[r2SCAN] Ca-Pt-In compound Ca₂Pt₂In [Immm]: stiffness coefficient c11 = 159 GPa, stiffness coefficient c12 = 83.4 GPa, stiffness coefficient c13 = 56.5 GPa, stiffness coefficient c22 = 169 GPa, stiffness coefficient c23 = 38.9 GPa, stiffness coefficient c33 = 101 GPa
[r2SCAN] Ho₂(C₂O₄)(HPO₃)₂·4H₂O [P1̄]: stiffness coefficient c45 = -4.7 GPa, stiffness coefficient c46 = 0.2 GPa, stiffness coefficient c56 = 1.5 GPa
[r2SCAN] La-Mg-Ir compound LaMg₅Ir₂ [Immm]: stiffness coefficient c11 = 106 GPa, stiffness coefficient c12 = 49.5 GPa, stiffness coefficient c13 = 45.3 GPa, stiffness coefficient c22 = 131 GPa, stiffness coefficient c23 = 32.1 GPa, stiffness coefficient c33 = 123 GPa
[r2SCAN] strontium indium germanide (Sr₄In₃Ge) [Pmm2]: stiffness coefficient c11 = 58.7 GPa, stiffness coefficient c12 = 25.6 GPa, stiffness coefficient c13 = 20.4 GPa, stiffness coefficient c22 = 47.3 GPa, stiffness coefficient c23 = 15.5 GPa, stiffness coefficient c33 = 63.0 GPa
[r2SCAN] La₂As₄O₉ [P1̄]: stiffness coefficient c11 = 108 GPa, stiffness coefficient c12 = 28.3 GPa, stiffness coefficient c13 = 8.4 GPa, stiffness coefficient c22 = 107 GPa, stiffness coefficient c23 = 13.2 GPa, stiffness coefficient c33 = 37.7 GPa
[r2SCAN] Ba5Ta2O9(O2) [C2/c]: stiffness coefficient c11 = 123 GPa, stiffness coefficient c12 = 56.6 GPa, stiffness coefficient c13 = 56.5 GPa, stiffness coefficient c22 = 120 GPa, stiffness coefficient c23 = 55.2 GPa, stiffness coefficient c33 = 201 GPa
[r2SCAN] Y-Co compound Y₂Co₃ [Immm]: stiffness coefficient c44 = 20.0 GPa, stiffness coefficient c55 = 34.2 GPa, stiffness coefficient c66 = 47.3 GPa
[r2SCAN+rVV10] molybdenum(VI) oxide (MoO₃) [Pc] (remark: elastically unstable): stiffness coefficient c44 = -72.6 GPa, stiffness coefficient c55 = 18.6 GPa, stiffness coefficient c66 = -22.0 GPa, stiffness coefficient c15 = -1.1 GPa, stiffness coefficient c25 = -25.1 GPa, stiffness coefficient c35 = -25.8 GPa
[r2SCAN] thulium nickel boride (Tm₂Ni₃B₆) [Cmmm]: stiffness coefficient c11 = 376 GPa, stiffness coefficient c12 = 122 GPa, stiffness coefficient c13 = 112 GPa, stiffness coefficient c22 = 435 GPa, stiffness coefficient c23 = 93.2 GPa, stiffness coefficient c33 = 372 GPa
[r2SCAN+rVV10] praseodymium bismuth nitride (Pr₂BiN) [P4/nmm]: stiffness coefficient c11 = 110 GPa, stiffness coefficient c12 = 86.5 GPa, stiffness coefficient c13 = 23.9 GPa, stiffness coefficient c33 = 123 GPa, stiffness coefficient c44 = 10.4 GPa, stiffness coefficient c66 = 72.1 GPa
[r2SCAN] Mg-Cu-Zn compound MgCuZn [Imma]: stiffness coefficient c44 = 67.6 GPa, stiffness coefficient c55 = 65.9 GPa, stiffness coefficient c66 = 51.1 GPa
[r2SCAN] ZrTi2C2 [R-3m] (remark: elastically unstable): stiffness coefficient c11 = 375 GPa, stiffness coefficient c12 = 76.5 GPa, stiffness coefficient c13 = 54.9 GPa, stiffness coefficient c33 = 279 GPa, stiffness coefficient c44 = 3.4 GPa, stiffness coefficient c14 = -27.9 GPa
[r2SCAN+rVV10] zinc antimonide (ZnSb₂) [P2₁/c]: stiffness coefficient c11 = 73.3 GPa, stiffness coefficient c12 = 36.2 GPa, stiffness coefficient c13 = 31.7 GPa, stiffness coefficient c22 = 82.8 GPa, stiffness coefficient c23 = 20.2 GPa, stiffness coefficient c33 = 88.7 GPa
[r2SCAN] Fe3Al8 [C2/c]: stiffness coefficient c11 = 264 GPa, stiffness coefficient c12 = 48.7 GPa, stiffness coefficient c13 = 55.9 GPa, stiffness coefficient c22 = 245 GPa, stiffness coefficient c23 = 35.6 GPa, stiffness coefficient c33 = 237 GPa
[r2SCAN] BiRuO4 [P21/c] (remark: elastically unstable): stiffness coefficient c11 = 211 GPa, stiffness coefficient c12 = 97.3 GPa, stiffness coefficient c13 = 73.6 GPa, stiffness coefficient c22 = 264 GPa, stiffness coefficient c23 = 115 GPa, stiffness coefficient c33 = 258 GPa
[r2SCAN] Rh2HfGa [I4/mmm]: stiffness coefficient c11 = 279 GPa, stiffness coefficient c12 = 174 GPa, stiffness coefficient c13 = 165 GPa, stiffness coefficient c33 = 292 GPa, stiffness coefficient c44 = 96.4 GPa, stiffness coefficient c66 = 139 GPa
[r2SCAN+rVV10] CdSb6S8I4 [P-1]: stiffness coefficient c45 = 0.0 GPa, stiffness coefficient c46 = -1.6 GPa, stiffness coefficient c56 = -1.5 GPa
[r2SCAN] Pd₂TeO₆ [P4₂/mnm]: stiffness coefficient c11 = 226 GPa, stiffness coefficient c12 = 168 GPa, stiffness coefficient c13 = 177 GPa, stiffness coefficient c33 = 379 GPa, stiffness coefficient c44 = 68.5 GPa, stiffness coefficient c66 = 142 GPa
[r2SCAN] Zr-Fe-Ru compound Zr₆FeRu₅ [Immm]: stiffness coefficient c44 = 62.8 GPa, stiffness coefficient c55 = 111 GPa, stiffness coefficient c66 = 63.0 GPa
[r2SCAN] Ti-Bi compound Ti₅Bi₂ [C2/m]: stiffness coefficient c11 = 178 GPa, stiffness coefficient c12 = 76.0 GPa, stiffness coefficient c13 = 57.5 GPa, stiffness coefficient c22 = 154 GPa, stiffness coefficient c23 = 85.9 GPa, stiffness coefficient c33 = 182 GPa
[r2SCAN+U] NaFe(SO₄)F·2H₂O [P2₁/m]: stiffness coefficient c46 = -10.2 GPa
[r2SCAN] Ni3PdZn4 [R-3m] (remark: elastically unstable): stiffness coefficient c11 = 269 GPa, stiffness coefficient c12 = 127 GPa, stiffness coefficient c13 = 97.4 GPa, stiffness coefficient c33 = 294 GPa, stiffness coefficient c44 = 23.3 GPa, stiffness coefficient c14 = -56.7 GPa
[r2SCAN] Y5CuGa4 [P4/mmm]: stiffness coefficient c11 = 99.2 GPa, stiffness coefficient c12 = 51.3 GPa, stiffness coefficient c13 = 61.4 GPa, stiffness coefficient c33 = 93.7 GPa, stiffness coefficient c44 = 51.0 GPa, stiffness coefficient c66 = 50.0 GPa
[r2SCAN] Y8CuZn2 [C2/m]: stiffness coefficient c46 = 2.1 GPa
[r2SCAN] lanthanum gold germanide (La₂AuGe₃) [C2/m]: stiffness coefficient c46 = 15.9 GPa
[r2SCAN] thulium phosphide (TmP) [Fm3̄m]: stiffness coefficient c11 = 227 GPa, stiffness coefficient c12 = 30.6 GPa, stiffness coefficient c44 = 56.6 GPa
[r2SCAN+rVV10] C15H10BF2NO [P-1]: stiffness coefficient c44 = 8.3 GPa, stiffness coefficient c55 = 5.2 GPa, stiffness coefficient c66 = 5.4 GPa, stiffness coefficient c14 = 0.8 GPa, stiffness coefficient c15 = 1.4 GPa, stiffness coefficient c16 = 0.1 GPa
[r2SCAN] copper scandium sulfide (CuScS₂) [C2/m]: stiffness coefficient c44 = 37.4 GPa, stiffness coefficient c55 = 37.9 GPa, stiffness coefficient c66 = 42.6 GPa, stiffness coefficient c15 = 8.1 GPa, stiffness coefficient c25 = -4.1 GPa, stiffness coefficient c35 = -5.3 GPa
[r2SCAN] Pt4Cu3Si [I4/mmm]: stiffness coefficient c11 = 301 GPa, stiffness coefficient c12 = 176 GPa, stiffness coefficient c13 = 198 GPa, stiffness coefficient c33 = 247 GPa, stiffness coefficient c44 = 90.9 GPa, stiffness coefficient c66 = 95.6 GPa
[r2SCAN+rVV10] NH4TcO4 [I41/a]: stiffness coefficient c11 = 45.1 GPa, stiffness coefficient c12 = 29.7 GPa, stiffness coefficient c13 = 19.1 GPa, stiffness coefficient c33 = 33.0 GPa, stiffness coefficient c44 = 10.5 GPa, stiffness coefficient c66 = 18.5 GPa
[r2SCAN+rVV10] C6H8O6 [P21]: stiffness coefficient c44 = 19.9 GPa, stiffness coefficient c55 = 14.0 GPa, stiffness coefficient c66 = 10.7 GPa, stiffness coefficient c15 = -1.3 GPa, stiffness coefficient c25 = 0.0 GPa, stiffness coefficient c35 = 2.7 GPa
[r2SCAN] europium ruthenium boride (EuRuB₄) [Pbam]: stiffness coefficient c44 = 177 GPa, stiffness coefficient c55 = 184 GPa, stiffness coefficient c66 = 194 GPa